DFT results

According to PBEsol, La2FeCoO6 (R-3) has a net magnetic moment per formula unit of 4.99 μB.

At the HSE06 level, magnesium tungsten oxide (Mg$_{3}$WO$_{6}$) (R3) shows a magnetic moment per formula unit of 0.00 μB.

At the r²SCAN level, samarium vanadate (P6$_{2}$22) (remark: 4f moments left out) shows a total spin moment per formula unit of 0.00 μB.

According to r2SCAN+rVV10, TlCuCl2F (Cmme) has a total spin moment per formula unit of 0.00 μB.